DFT results

Hf3ZrO8 (P-1), vacancy on the Zr sublattice, in the growth that favours it most by r²SCAN with HSE06 band edges (remark: further charges may be stable) -> formation energy at the VBM for charge state +1 5.73 eV, formation energy at the VBM for charge state 0 6.38 eV, formation energy at the VBM for charge state -1 8.23 eV, formation energy at the VBM for charge state -2 10.26 eV, formation energy at the VBM for charge state -3 11.79 eV, formation energy at the VBM for charge state -4 13.86 eV
Tb2OS2 (P21/c) by r²SCAN -> Tb 5d orbital occupancy per atom 1.6, occupied Tb 5d band centre relative to the VBM -3.16 eV, O 2p orbital occupancy per atom 4.9, occupied O 2p band centre relative to the VBM -3.07 eV, S 3p orbital occupancy per atom 4.8, occupied S 3p band centre relative to the VBM -1.75 eV
InTe2Se (P21/m) by r²SCAN+rVV10 -> total DOS at the Fermi energy calculated with SOC 0.19 per eV per atom
RbK2Zn2F7 (I4/mmm) by r²SCAN -> electric field gradient Vzz at Rb 0.65 ×10²¹ V/m², EFG asymmetry parameter η at the Rb site 0.00, abs(CQ) for Rb 2.10 MHz, position of the highest-frequency peak in the rubidium NQR spectrum 1.05 MHz, electric field gradient Vzz at K -1.03 ×10²¹ V/m², EFG asymmetry parameter η at the K site 0.00
SrMoON2 (Pmc21) by r²SCAN -> calculated bandgap 0.83 eV
Ta2In (P4/nmm) by r²SCAN+rVV10 -> net spin moment 0.00 μB per atom
AgZnAlF6 (P-31c), interstitial H, in the growth that favours it most by r²SCAN with HSE06 band edges -> formation energy at the VBM for charge state +1 -0.42 eV, formation energy at the VBM for charge state 0 3.13 eV, formation energy at the VBM for charge state -1 5.49 eV
PbGe6O14 (C2/m), (172) slab by HSE06, as a correction to r²SCAN+rVV10 -> surface HSE06-calculated ionization energy (IE) 8.76 eV, HSE06 electron affinity of the most stable surface 6.05 eV